Simulation summary

* C (#227), ε_[001] = -0.8%, uniaxial: PBE+D4 m_e* 0.40 m₀; vs expt.: unstrained C (diamond, Fd-3m): electron mass = 0.386 m_e (single crystal, conductivity, time-resolved cyclotron resonance)
* Mg2SSe (#166): PBEsol+D3(BJ) m_e* 0.30 m₀